formula & space group & case & theory & result \\
\hline
ordered Sn$_{0.5}$Ge$_{0.5}$Te & Pnma & - & r²SCAN+rVV10 & m$_{h}$* (∥ c) 0.41 m₀; hole effective mass along a 0.64 m₀; m$_{h}$* along b 0.93 m₀ \\
Ni-Ir-Pd-Al compound Ni$_{2}$IrPdAl$_{4}$ & R$\bar{3}$m & - & r²SCAN & unscreened free-electron (Drude) plasma energy 5.26 eV; minimum principal-axis bare plasma energy ħω_p,min 4.78 eV; lowest bulk plasmon energy 19.78 eV; localised surface plasmon Q factor (−ε$_{1}$/ε$_{2}$) for 633 nm light 0.69; solar absorptance of an opaque sample 37 %; daylight transmittance of a 10 nm film 49 % \\
IrNi$_{15}$Fe$_{4}$ & P4/mmm & - & r²SCAN & J$_{s}$ 1.30 T; P(E$_{F}$) -59 % \\
NiCaAs & P$\bar{6}$m2 & - & r²SCAN & formation energy from the elements -0.91 eV per atom \\
CsRbNaAlH6 & F-43m & - & HLE17 & electron effective mass m* 0.45 m₀ \\
Zn$_{2}$Si$_{2}$SbAs$_{3}$ & C2 & - & AMSET without the carriers' screening of phonons (r²SCAN's bands fitted to HSE06's, with spin-orbit coupling) & hole mobility at p = 10¹⁹ cm⁻³ and 600 K (AMSET) 94 cm2/V·s \\
Cm$_{6}$TeO$_{12}$ & R$\bar{3}$ & - & r²SCAN & formation energy from the elements -3.11 eV per atom \\
Ga$_{2}$Au$_{2}$ScCa & P$\bar{3}$m1 & - & r²SCAN & V$_{zz}$ at the Ca nucleus -1.40 ×10²¹ V/m²; Ca quadrupolar asymmetry parameter η$_{Q}$ 0.00; magnitude of e²qQ/h at the Ca site 1.38 MHz; position of the highest-frequency peak in the calcium NQR spectrum 0.296 MHz; V$_{zz}$ at the Sc nucleus 1.08 ×10²¹ V/m²; Sc quadrupolar asymmetry parameter η$_{Q}$ 0.00 \\
Mg$_{3}$TeSe$_{2}$ & Cc & temperature: 300, grain: 20, mass of: Mg, mass: 79.0 & Boltzmann equation in r²SCAN, with Mg's mass set to 79 & average lattice thermal conductivity at 300 K (BTE, r2SCAN) with the atomic mass of one element changed 7.53 W/(m·K); phonon thermal conductivity κ$_{ph}$ in the highest-κ direction at 300 K, from the Boltzmann equation with r2SCAN and a modified mass for one element 8.02 W/(m·K); lattice thermal conductivity along the least conductive direction at 300 K (BTE, r2SCAN, one element's atomic mass modified) 6.95 W/(m·K); lattice thermal conductivity anisotropy κ$_{max}$/κ$_{min}$ at 300 K with one element's mass changed (BTE, r2SCAN) 1.15; isotopically pure average lattice thermal conductivity at 300 K (r2SCAN, BTE, one element's mass changed) 7.83 W/(m·K); average frequency-normalised phonon broadening at 300 K from Boltzmann transport in r2SCAN with a modified mass for one element 0.91 % \\
In$_{4}$PtRhY$_{2}$ & Amm2 & - & r²SCAN & indium 5s occupation number per atom 1.1; normalized first moment of the occupied In 5s projected density of states about E$_{F}$ -6.11 eV; indium 5p occupation number per atom 2.2; normalized first moment of the occupied In 5p projected density of states about E$_{F}$ -2.96 eV \\
LaSn2S4 & Cmcm & - & r²SCAN+rVV10 & density of states at the Fermi energy including spin-orbit interaction 0.43 per eV per atom \\
InKMg$_{2}$S$_{4}$ & I$\bar{4}$2m & - & r²SCAN+D4 & minimum optical phonon frequency ω$_{min}$ at the Γ point (imaginary modes negative) 89.72 cm⁻¹; direction-averaged optical dielectric constant 4.192; long-wavelength index of refraction (isotropic average) 2.047; birefringence (n$_{e}$ − n$_{o}$) -0.040 \\